Simulation summary

With r2SCAN+U, we obtain for the magnesium zinc vanadium oxide Mg30ZnVO32 [P4/mmm, no. 123] an electron mass (in the ab plane) of 0.39 m_e and an electron mass (along c) of 0.36 m_e. With r2SCAN meta-GGA, we obtain for intermetallic SrSn2 [P63mc, no. 186] a plasma frequency of 1.18 eV, a rms Fermi velocity of 4.95 ×10⁵ m/s, a resistivity times mean free path of 191 ×10⁻¹⁶ Ω m², a lowest plasma frequency of 1.00 eV, a highest plasma frequency of 1.26 eV and a resistivity times mean free path along best axis of 169 ×10⁻¹⁶ Ω m². With r2SCAN meta-GGA, we obtain for Zr2Mn3Ni4 [C2/m] (remark: metallic, and in good metals electrons carry most of the heat) a bulk over shear modulus of 2.44, a longitudinal sound speed of 5.21 km/s, a transverse sound speed of 2.68 km/s, a mean sound speed of 3.00 km/s, a Debye temperature of 372 K and a minimum lattice thermal conductivity of 1.0 W/(m K). With r2SCAN+rVV10, we obtain for MoNS [P63/mmc, no. 194] a shear modulus of 61 GPa and a Young's modulus of 149 GPa. With HSE06 hybrid DFT, we obtain for the cesium tungsten fluoride Cs3WF6 [P4/mnc, no. 128] a calculated band gap of 2.61 eV. With r2SCAN+D4, we obtain for Cd2Zn3S4Se [I-4m2] (on the lattice of Mg2Zn3S4Se) a lowest optical phonon at the zone centre (negative if imaginary) of 24.40 cm⁻¹, a mean electronic relative permittivity of 5.720 and a long-wavelength refractive index (mean over directions) of 2.392. Calculations on Mg2Cu3Al2 [R-3m] with r2SCAN meta-GGA yield a states at the Fermi level of 0.25 per eV per atom. Calculations on the strontium bismuth oxide SrBi2O4 [C2/m, no. 12] ([001] axis strained uniaxially by -1%) with PET-MAD-S 1.6+D3(BJ) (machine-learned potential) yield a lowest optical phonon at the zone centre (negative if imaginary) of 36.06 cm⁻¹. With r2SCAN meta-GGA, we obtain for the strontium lead fluoride Sr3PbF8 [I4/mmm, no. 139] a highest phonon frequency of 374 cm-1, a highest longitudinal phonon frequency at gamma of 374 cm-1, a mean phonon frequency of 201 cm-1, a Debye temperature of the mean phonon frequency of 386 K, a widest phonon gap of 14 cm-1 and a zero point energy of 37.4 meV/atom. With r2SCAN meta-GGA, we obtain for intermetallic La4ZnAl2 [R-3m, no. 166] an interband ε2 (3 eV) of 12 and an interband ε2 (5 eV) of 3.9. Calculations on P-31m Ta2N(0001) on P63/mmc BN(0001) with r2SCAN+rVV10 (remark: this method failed a lab check: work of separation) yield a work of separation of 0.74 J/m². Calculations on intermetallic AgAu6Al [P4/mmm, no. 123] with r2SCAN meta-GGA yield an electrons per atom (filled shells, Ag 4d) of 9.9, a band centre from the Fermi level (filled shells, Ag 4d) of -4.62 eV, an electrons per atom (filled shells, Au 5d) of 9.7, a band centre from the Fermi level (filled shells, Au 5d) of -4.76 eV, an electrons per atom (filled shells, Al 3p) of 2.5 and a band centre from the Fermi level (filled shells, Al 3p) of -4.57 eV. With r2SCAN meta-GGA, we obtain for intermetallic Sr2Pd4AgGa3 [P-4m2, no. 115] a reflectance (450 nm) of 48 %, a reflectance (550 nm) of 62 %, a reflectance (633 nm) of 68 % and a reflectance (650 nm) of 69 %. With r2SCAN meta-GGA, we obtain for ordered In0.2Al0.8Sb0.2As0.8 [Imm2, no. 44] (biaxial ε∥ = +0.5%, (001) plane) an energy relative to the unstrained cell of 0.403 meV/atom and a mean in-plane stress, positive in tension of 0.509 GPa. Calculations on La2GeBr2 [R-3m, no. 166] with r2SCAN+rVV10 yield a volume of 33.4 Å³ per atom. With r2SCAN+rVV10, we obtain for La2MgCoSb [P4/mmm] a nearest neighbours (Mg–Co) of 2.47 Å, a nearest neighbours (La–Co) of 2.57 Å and a nearest neighbours (La–Sb) of 3.56 Å.